Computed values

1. BiO$_5$Ru in P1, no. 1: r2SCAN+rVV10 in-plane effective electron mass m*$_e$,∥ 1.7 mₑ, conduction-band density-of-states effective mass 5.5 mₑ, N$_C$ (300 K) 3.2e+20 per cm³, E(next same-spin CB) − E(lowest CB) 0.03 eV, hole effective mass m$_p$* 5.6 mₑ, in-plane hole mass 3.7 mₑ
2. AgH$_6$IrLi$_2$ in P-3m1, no. 164: r²SCAN effective mass of electrons in the (001) plane 0.46 mₑ, electron effective mass along c 0.60 mₑ
3. Ca$_2$MgWO$_6$ (calcium magnesium tungstate) in I4/m, no. 87: r2SCAN with spin–orbit coupling valence-band spin splitting Δ$_v$ 0.00 meV, spin-splitting parameter α of the valence band 0.00 eV Å, magnitude of the conduction-band spin splitting 0.00 meV, conduction-band spin-splitting constant α 0.00 eV Å
4. Cl$_6$IrK in F-43m, no. 216: r2SCAN+rVV10 volume-normalised absorption cross-section of a small spherical particle in water over 400–700 nm 2.6 μm²/μm³, volume-normalised absorption cross-section of a small spherical particle in water over 700–1350 nm 11 μm²/μm³
5. GeN$_2$Zr$_3$ in P6$_3$/mmc, no. 194, interstitial sulfur atom (S$_{\mathrm{i}}$): r²SCAN (remark: with one Ge atom pushed out of its site, with the framework broken) binding energy for single-S insertion -0.56 eV
6. cubic perovskite CsCaF3 in Pm-3m, interstitial Ca: r2SCAN with HSE06 band edges PL band width W(300 K) for hole capture by the +1 state 0.71 eV
7. K2PuS3 in C2/m: r2SCAN+rVV10 shifted to the HSE06 gap long-wavelength index of refraction 2.29, electronic contribution to the dielectric constant 5.24, index of refraction n for 589 nm light 2.63, long-wavelength Δn 0.296, birefringence value (Δn) at λ = 589 nm 0.603, threshold energy for direct absorption of 1 per micrometer 1.81 eV
8. Ca3Fe12Ti16VO48 in R3: r2SCAN+U heat of formation -2.73 eV/atom
9. BaLaNbNiO$_6$ in P1, no. 1: r2SCAN+U and HSE06 (remark: signs depend on the cell's orientation) e$_{11}$ -0.88 C/m2, e$_{12}$ 0.34 C/m2, e$_{13}$ -0.45 C/m2, e$_{14}$ -0.01 C/m2, e$_{15}$ -0.25 C/m2, e$_{16}$ 0.09 C/m2
10. Cs2(N3)Br in P4/mbm: r2SCAN+rVV10 band gap pressure coefficient -83.5 meV/GPa, calculated volumetric deformation potential of the energy gap 1.61 eV, calculated volume deformation potential of the minimum direct band gap 1.61 eV, bulk modulus 19.3 GPa
11. AuEuGe in Imm2, no. 44: r²SCAN rigidity modulus 39.4 GPa, Young's modulus 99.9 GPa, lateral contraction ratio ν 0.27, crystal density 10.5 g/cm3, bulk modulus 70.1 GPa, universal elastic anisotropy index 0.35
12. BiCa$_2$O$_6$Pb in R3, no. 146, -1.5% (10-10) biaxial strain: MACE-MPA-0 (machine-learned potential) elastic strain energy 3.242 meV/atom, half-trace of the in-plane stress tensor (compression negative) -2.338 GPa
13. K$_3$O$_6$Rb in R-3c, no. 167: r²SCAN DOS at E$_F$ 0.91 per eV per atom
14. InNaNb$_8$ in Pmma, no. 51: r2SCAN+rVV10 net magnetization 0.00 μ_B/atom
15. BaCoOsO6 in P312, at 600 K: r2SCAN+U grain-interior phonon thermal conductivity parallel to a at 100 nm grain size 2.8 W/mK, intragrain lattice thermal conductivity along b for a grain size of 100 nm 2.8 W/mK, c-axis lattice thermal conductivity of a single 100 nm grain 1.3 W/mK
16. RhTa$_3$ in Pm-3n, no. 223: r²SCAN Bader volume averaged over Ta sites 15.7 Å3, Bader volume averaged over Rh sites 20.7 Å3
17. Bi$_2$Sb$_2$Sn in P3m1, no. 156, (01-15) facet: r2SCAN+rVV10 surface formation energy 0.46 J/m^2
18. AgMg$_5$Sc$_6$ in Cmmm, no. 65: r²SCAN optical reflectivity R at 450 nm 54 %, optical reflectivity R at 550 nm 57 %, optical reflectivity R at 633 nm 56 %, optical reflectivity R at 650 nm 56 %
19. Ag$_5$BiSe$_4$ in Immm, no. 71, valence-band holes: r2SCAN with spin–orbit coupling (remark: The undoped crystal's own electrons and holes change the coefficient by 10 μV/K or more up to 10¹⁹ per cm³ at 300 K, up to 10²⁰ at 600 K and up to 10²⁰ at 900 K, and the second set's often at heavier doping and lower temperature too. Those values, of which some even have their sign reversed, hang on the gap, and on giving electrons and holes the same relaxation time. r2SCAN usually makes a gap too narrow. HSE06 gives these bands a gap of 0.43 eV) S at carrier concentration 1e+18 cm⁻³ and T = 600 K -3 μV/K, S at carrier concentration 1e+19 cm⁻³ and T = 600 K 23 μV/K, S at carrier concentration 1e+20 cm⁻³ and T = 600 K 160 μV/K, S at carrier concentration 1e+21 cm⁻³ and T = 600 K 60 μV/K
20. ScSe$_3$Zr in P-6c2, no. 188: r²SCAN second-order elastic constant C$_{11}$ 78.2 GPa, second-order elastic constant C$_{12}$ 24.9 GPa, second-order elastic constant C$_{13}$ 20.8 GPa, second-order elastic constant C$_{33}$ 138 GPa, second-order elastic constant C$_{44}$ 41.9 GPa
21. Ag$_2$AsPSe$_4$ in P1, no. 1, n-type carriers: r2SCAN with spin–orbit coupling peak thermoelectric power factor per relaxation time at room temperature 17 ×10¹⁰ W/(m K² s), peak thermoelectric power factor per relaxation time at 600 K 39 ×10¹⁰ W/(m K² s), peak thermoelectric power factor per relaxation time at 900 K 50 ×10¹⁰ W/(m K² s)
22. rhombohedral CaSnF$_6$(01-12) with an orthorhombic gold(III) oxide (010) overlayer: r2SCAN+rVV10 with HSE06 band edges VBO (Au$_2$O$_3$ − CaSnF$_6$) 3.47 eV, CBO (Au$_2$O$_3$ − CaSnF$_6$) -2.00 eV
23. As$_2$Bi$_{17}$ in C2/m, no. 12: r2SCAN+rVV10 average volume per atom 33.5 A^3/atom
24. BrCIN$_2$Sr$_2$ in Cm, no. 8: PBEsol+D3 calculated band gap E$_g$ 3.74 eV